{"compound": "PuVO4", "space_group": "I41/amd", "method": "r2SCAN meta-GGA", "total magnetic moment [μB/formula unit]": 0.00}
{"compound": "Ga2AlP3", "space_group": "P3m1, trigonal", "method": "r2SCAN meta-GGA", "total magnetic moment [μB/formula unit]": 0.00}
{"compound": "Na4Fe5O10", "space_group": "P-1", "method": "r²SCAN+U", "remark": "the magnetic order is undecided", "total magnetic moment [μB/formula unit]": 0.00}
{"compound": "Hg3TeS2", "space_group": "C2", "method": "r²SCAN+rVV10", "total magnetic moment [μB/formula unit]": 0.00}
{"compound": "PrTlTe2", "space_group": "R-3m", "method": "HSE06 hybrid DFT", "remark": "other calculations of this phase find no net moment", "total magnetic moment [μB/formula unit]": 2.06}
{"compound": "CuMn2O4", "space_group": "I41/amd", "method": "r2SCAN meta-GGA", "total magnetic moment [μB/formula unit]": 0.00}
{"compound": "TiPt12In3", "space_group": "P4/mmm", "method": "r2SCAN meta-GGA", "total magnetic moment [μB/formula unit]": 0.00}
{"compound": "FeIn2S4", "space_group": "I-42m", "method": "r²SCAN+rVV10", "total magnetic moment [μB/formula unit]": 0.00}